We ran r2SCAN meta-GGA on hexagonal Zr<sub>10</sub>Sn<sub>3</sub>Bi<sub>3</sub> (P-62m, no. 189) and found that its width of the energy window where the principal components of Re ε differ in sign is 0.00 eV, its C* (CIE L*C*h) is 6, its lightness index L* is 75.8, its a* is -3, its yellowness (b*) is 5 and its lowest of the three principal plasma energies is 1.33 eV.
When Ba4HgSi (P21/m) is calculated with DFT (PBEsol), the ΔH<sub>f</sub> is -0.36 eV atom⁻¹.
We ran r2SCAN+U on monoclinic Sr<sub>5</sub>Fe<sub>4</sub>MoO<sub>15</sub> (C2/m, no. 12) and found that its μ_0M_s is 0.31 T.
When electrons in the conduction band of rhombohedral carbon (R-3m, no. 166) is calculated with HSE06+SOC, the thermoelectric power (TEP) at 600 K with doping of 1e+18 per cubic centimetre is -5 μV K⁻¹, the thermoelectric power (TEP) at 600 K with doping of 1e+19 per cubic centimetre is -12 μV K⁻¹ and the thermoelectric power (TEP) at 600 K with doping of 1e+20 per cubic centimetre is -53 μV K⁻¹.
We ran r2SCAN meta-GGA on the B(1s) photoemission peak of orthorhombic boron nitride (Fmm2, no. 42) (reference: ZrB2, in space group 191) and found that its binding energy relative to the valence band maximum is 188.44 eV, its core-level binding energy shift is 0.54 eV, its core-level shift excluding final-state screening is -1.65 eV and its screening correction to the initial-state core-level shift is 2.19 eV.
When the Si<sub>0.4375</sub>Ge<sub>0.5625</sub>/Si<sub>0.625</sub>Ge<sub>0.375</sub> heterojunction, strained to Si (001) is calculated with HSE06+SOC, the conduction-band offset (Si<sub>0.625</sub>Ge<sub>0.375</sub> minus Si<sub>0.4375</sub>Ge<sub>0.5625</sub>) is -0.073 eV, the valence-band offset (Si<sub>0.4375</sub>Ge<sub>0.5625</sub> minus Si<sub>0.625</sub>Ge<sub>0.375</sub>) is 0.196 eV, the theoretical energy gap of Si<sub>0.4375</sub>Ge<sub>0.5625</sub> is 0.733 eV and the theoretical energy gap of Si<sub>0.625</sub>Ge<sub>0.375</sub> is 0.856 eV.
When orthorhombic Y<sub>5</sub>ScFe<sub>2</sub>O<sub>2</sub> (Amm2, no. 38) is calculated with MACE-MPA-0 (machine-learned potential) (remark: without LO-TO splitting), the highest Γ-point phonon frequency is 257 cm-1.
We ran DD-r2SCANH with spin-orbit coupling on monoclinic Rb<sub>2</sub>MgGeTe<sub>4</sub> (C2, no. 5) and found that its theoretical band gap E<sub>g</sub> is 2.35 eV.
When Ge vacancy in Ge(SeO3)2 (P21/c) (in the growth that favours it most) is calculated with r2SCAN with HSE06 band edges, the energy of formation for net charge +4 with the electron chemical potential at the VBM is 3.91 eV, the energy of formation for net charge +3 with the electron chemical potential at the VBM is 3.94 eV, the energy of formation for net charge +2 with the electron chemical potential at the VBM is 4.11 eV, the energy of formation for net charge +1 with the electron chemical potential at the VBM is 4.92 eV, the energy of formation for net charge 0 with the electron chemical potential at the VBM is 6.32 eV and the energy of formation for net charge -1 with the electron chemical potential at the VBM is 8.97 eV.
We ran r2SCAN+rVV10 on Sr3Zn2Bi4 (C2/m) and found that its unscreened plasma frequency is 2.66 eV, its square root of the mean-square Fermi velocity is 4.28 ×10⁵ m/s, its electrical resistivity times electron MFP is 33.7 ×10⁻¹⁶ Ω m², its minimum unscreened plasma frequency is 1.09 eV, its largest principal plasma frequency is 3.44 eV and its figure of merit ρλ along the optimal transport axis is 22.2 ×10⁻¹⁶ Ω m².
We ran r2SCAN meta-GGA on AgBi2S3Cl (P21/m) and found that its average phonon frequency of the Ag atoms is 56 cm-1, its average phonon frequency of the Bi atoms is 74 cm-1, its average phonon frequency of the S atoms is 206 cm-1 and its average phonon frequency of the Cl atoms is 131 cm-1.
We ran r2SCAN+U+rVV10 on Cs2AgCrBr6 (Fm-3m) and found that its ΔH<sub>f</sub> is -1.35 eV atom⁻¹.
We ran r2SCAN+rVV10 on cubic Hg<sub>3</sub>Te<sub>2</sub>Cl<sub>2</sub> (I2<sub>1</sub>3, no. 199) and found that its compression modulus is 25 GPa.
We ran r2SCAN+rVV10 on monoclinic MgAu<sub>4</sub>Bi<sub>5</sub> (C2/m, no. 12) and found that its Au 5d partial density of states at the Fermi level per eV per Au atom is 0.059, its Bi 6s partial density of states at the Fermi level per eV per Bi atom is 0.018 and its Bi 6p partial density of states at the Fermi level per eV per Bi atom is 0.44.
When tetragonal Cr<sub>5</sub>B<sub>2</sub>P (I4/mcm, no. 140) is calculated with r2SCAN meta-GGA, the shear modulus is 163 GPa, the tensile modulus is 375 GPa, the Poisson coefficient is 0.15, the crystallographic density D<sub>x</sub> is 6.45 g/cm3, the bulk modulus B is 179 GPa and the universal elastic anisotropy index is 0.04.
We ran r2SCAN meta-GGA on orthorhombic Na<sub>2</sub>CoS<sub>2</sub> (Ibam, no. 72) and found that its shear modulus is 16.2 GPa, its tensile modulus is 42.5 GPa, its Poisson coefficient is 0.31, its crystallographic density D<sub>x</sub> is 2.78 g/cm3, its bulk modulus B is 37.1 GPa and its universal elastic anisotropy index is 0.42.
We ran r2SCAN+U on orthorhombic vanadium(III) metaphosphate (P2<sub>1</sub>2<sub>1</sub>2<sub>1</sub>, no. 19) and found that its depth of the opposite-spin VBM below the overall VBM is 1.97 eV and its E<sub>CBM</sub>(opposite spin) − E<sub>CBM</sub> is 1.28 eV.
When monoclinic WO<sub>2</sub>F (Pc, no. 7) is calculated with r2SCAN+U, the hull distance is 0.0 meV per atom and the crystallographic density D<sub>x</sub> is 6.73 g/cm3.
We ran r2SCAN+rVV10 with HSE06 band edges on a fluorine-for-oxygen substitution (F<sub>O</sub>) in orthorhombic arsenic dioxide (Pnma, no. 62) (4c position, (x, y, z) = (0.41, 0.25, 0.44)) (remark: further charges may be stable) and found that its E(-/+) - E<sub>VBM</sub> is 2.72 eV and its E<sub>CBM</sub> - E(-/+) is 2.81 eV.
We ran r2SCAN meta-GGA on the (100) face of cristobalite-like boron phosphate (a half-occupied layer of O termination above O) and found that its occupied surface-state level above the bulk VBM is 1.53 eV and its average surface stress (f<sub>xx</sub> + f<sub>yy</sub>)/2 (positive in tension) is 0.1 N/m.
When Co5Ni3Pt2 (Amm2) (+4.5% shear strain between [010] and [001]) is calculated with r2SCAN meta-GGA, the density of electronic states g(E) within roughly 0.2 eV on either side of the Fermi level is 0.857 states/eV per atom, the spin polarization around the Fermi energy is -67.27 %, the maximum site-projected spin moment is 2.105 μB, the E<sub>strain</sub> is 5.395 meV per atom and the tangential stress is 3.442 GPa.
When triclinic Ba<sub>2</sub>Co<sub>2</sub>As<sub>2</sub>N (P-1, no. 2) is calculated with r2SCAN meta-GGA, the ΔH<sub>f</sub> is -0.74 eV atom⁻¹.
We ran DFT (PBEsol) on tetragonal HfCrAg (P4/nmm, no. 129) (remark: without LO-TO splitting) and found that its highest Γ-point phonon frequency is 341 cm-1.
We ran r2SCAN+rVV10 on monoclinic In<sub>3</sub>SnBi<sub>2</sub> (C2/c, no. 15) and found that its spectral extent of optical hyperbolicity is 0.00 eV and its average interband dielectric loss factor ε″ over the 800–2500 nm band is 82.